Simulation summary

When Ba2Cu2Ga (space group Immm) is calculated with GGA-PBEsol, the volume of the unit cell (10 atoms) is 258.5 Å³ and the volume per atom is 25.85 Å³.

When Zr<sub>3</sub>In (space group P6<sub>3</sub>/mmc, #194) is calculated with r²SCAN, the cell volume (8 atoms) is 179.6 Å³.

We ran r²SCAN on TiNb<sub>2</sub>RuN<sub>2</sub> (space group Imm2, #44) and found that its conventional cell volume is 148.7 Å³, its number of formula units Z is 2 and its volume per atom is 12.39 Å³.

We ran OFR2 on YSn2N3 (space group I4/mmm) and found that its unit-cell volume is 171.4 Å³, its number of atoms in the cell is 12 and its volume per atom is 14.29 Å³.